r2SCAN+U gives 9R-barium manganite a mean phonon frequency (Ba) of 105 cm-1, a mean phonon frequency (Mn) of 332 cm-1 and a mean phonon frequency (O) of 417 cm-1.

r2SCAN predicts that Li₅GaS₄ (#11) has a mean phonon frequency (Li) of 294 cm-1, a mean phonon frequency (Ga) of 184 cm-1 and a mean phonon frequency (S) of 223 cm-1.

r2SCAN predicts that Ca₄Nb₂O₉ (#14) has a mean phonon frequency (Ca) of 220 cm-1, a mean phonon frequency (Nb) of 249 cm-1 and a mean phonon frequency (O) of 407 cm-1.

r2SCAN predicts that B33 nitinol (#63) has a mean phonon frequency (Ti) of 213 cm-1 and a mean phonon frequency (Ni) of 178 cm-1.